Within DFT (PBEsol), La2S2Se (space group Immm) is found to have a unit-cell volume (Z = 2) of 322.2 Å³.
Within r2SCAN meta-GGA, ordered Mg0.375Hg0.25Zn0.375S (space group P3m1, no. 156) is found to have a unit-cell volume of 356.0 Å³ and a number of atoms in the cell of 16.